* BC8 C: WC conventional cell volume (16 atoms) 88.83 Å³
* BaSb3O6 [#148]: r2SCAN meta-GGA conventional cell volume (hexagonal axes) 1032 Å³, number of atoms in the cell 60